Computed values

With HSE06, we obtain for NaGaCl4 (sodium tetrachlorogallate) [#19] a calculated band gap E_g of 5.89 eV.
Calculations on RuLa3C3 [#63] with r2SCAN yield an unscreened Drude plasma frequency ħω_p of 1.96 eV, a minimum Drude plasma frequency over polarization directions of 1.39 eV, a lowest-energy plasmon of 12.21 eV, a solar absorptance α_s (opaque) of 55 %, a daylight transmittance of a 10 nm film of 30 % and a hyperbolic bandwidth of 0.00 eV.
With r2SCAN+rVV10, we obtain for KMnP [P4/nmm] a bulk elastic modulus of 35 GPa.
With r2SCAN, we obtain for SrCuZnGa [R3m] a single-crystal elastic constant C11 of 127 GPa, a single-crystal elastic constant C12 of 43.1 GPa, a single-crystal elastic constant C13 of 19.1 GPa, a single-crystal elastic constant C33 of 87.2 GPa, a single-crystal elastic constant C44 of 11.9 GPa and a single-crystal elastic constant C14 of 2.7 GPa.
With HSE06 + spin-orbit coupling, we obtain for the interface of In0.3125Ga0.6875As0.9375Sb0.0625 with In0.625Ga0.375As0.9375Sb0.0625, pseudomorphic on InP(001) a conduction-band edge of In0.625Ga0.375As0.9375Sb0.0625 above that of In0.3125Ga0.6875As0.9375Sb0.0625 of -0.121 eV, a valence-band edge of In0.3125Ga0.6875As0.9375Sb0.0625 above that of In0.625Ga0.375As0.9375Sb0.0625 of 0.002 eV, a calculated band gap E_g of In0.3125Ga0.6875As0.9375Sb0.0625 of 0.556 eV and a calculated band gap E_g of In0.625Ga0.375As0.9375Sb0.0625 of 0.437 eV.
Calculations on RbSm2CuSe4 [Cmcm] with r2SCAN+rVV10 yield a mean on-site interatomic force constant (IFC) for Rb of 41 N/m, a mean on-site interatomic force constant (IFC) for Sm of 114 N/m, a mean on-site interatomic force constant (IFC) for Cu of 55 N/m and a mean on-site interatomic force constant (IFC) for Se of 101 N/m.
Calculations on IrCaGeSi2 [#107] with r2SCAN yield an E_f of -0.63 eV atom⁻¹.
Calculations on FeK2O3 [#15] with r2SCAN+U yield a shear modulus of 24 GPa and a modulus of elasticity of 63 GPa.
Calculations on Al4Zn3AgCa2 [#115] with r2SCAN yield an imaginary dielectric function ε_2 (interband only) at 0.5 eV of 50, an imaginary dielectric function ε_2 (interband only) at 0.75 eV of 29, an imaginary dielectric function ε_2 (interband only) at 1 eV of 19, an imaginary dielectric function ε_2 (interband only) at 1.25 eV of 13, an imaginary dielectric function ε_2 (interband only) at 1.5 eV of 15 and an imaginary dielectric function ε_2 (interband only) at 2 eV of 17.
With r2SCAN, we obtain for MoIr on GaAs(001) an interface energy of 1.49 J/m2.
Calculations on Ca2Rh3P2 [C2/m] with r2SCAN yield a hyperbolic bandwidth of 0.00 eV and a ⟨ε_2^inter⟩ (800–2500 nm) of 33.
With r2SCAN + spin-orbit coupling, we obtain for LaBaSe2F [#129] a magnitude of the valence-band spin splitting of 0.00 meV, a valence-band spin-splitting coefficient α of 0.00 eV Å, a spin-splitting energy ΔE (CB) of 0.00 meV and a SOC-induced spin-splitting parameter α (conduction band) of 0.00 eV Å.
With HSE06, we obtain for O_i in amorphous O0.6Y0.4 (site-to-site average) (remark: this method failed its lab check; a learned potential made the glass; the carrier often lies away from the defect) a (+1/0) thermodynamic transition level above the valence band edge of 0.98 eV and a (+1/0) thermodynamic transition level below the conduction band edge of 4.21 eV.
Calculations on ordered Ag2ZnIn0.5Ga0.5 [#65] (+1.5% [001] uniaxial strain, lateral dimensions fixed) with PBEsol yield a density of states within about 0.2 eV of the Fermi energy of 0.283 states/eV per atom.
With r2SCAN, we obtain for Ir3Y5 [#130] an average volume per atom of 23.6 A^3/atom.
Calculations on WPbO3 [#221] with TPSS yield a density of states within about 0.2 eV of the Fermi energy of 0.408 states/eV per atom.
With r2SCAN+rVV10, we obtain for a neutral V vacancy in sulvanite-type Cu3VTe4 [P-43m] (V-rich) a defect formation energy (no ionic relaxation) of 3.64 eV and a total magnetic moment change ΔM of 1.1 Bohr magnetons.
With r2SCAN+SOC, we obtain for Ga4Zn2YCa [#38] (same cell size and shape as CaYAu2Ga4) a density of states within about 0.2 eV of the Fermi energy of 0.325 states/eV per atom.
Calculations on Y4Sb3Se [#25] with PBEsol yield an average volume per atom of 28.2 A^3/atom.
With r2SCAN, we obtain for GaAu6Si [#2] an imaginary dielectric function ε_2 (interband only) at 3 eV of 6.9 and an imaginary dielectric function ε_2 (interband only) at 5 eV of 5.6.
With r2SCAN+rVV10, we obtain for cubic BP(110)/SiC(110) (F-43m) a valence-band edge of BP above that of SiC of 1.50 eV.
Calculations on F_O in SmRbO2 [#166] (in the growth regime where the defect forms most readily) with r2SCAN with HSE06 band edges (remark: further charges may be stable) yield a midgap formation energy of -0.18 eV.
With r2SCAN+U, we obtain for V6FeSb3O24 [#146] an E_hull of 0.0 meV/atom, a mass per unit volume of 3.47 g/cm³ and a heat of formation with spin-orbit effects included of -2.051 eV atom⁻¹.
With r2SCAN, we obtain for HgMg2 [#129] a bandwidth of hyperbolic dispersion of 0.00 eV, a chroma of 4, a lightness L* of 93, a CIELAB a* of -3, a CIE 1976 colour parameter b* of 3 and a smallest eigenvalue of the plasma frequency tensor of 6.78 eV.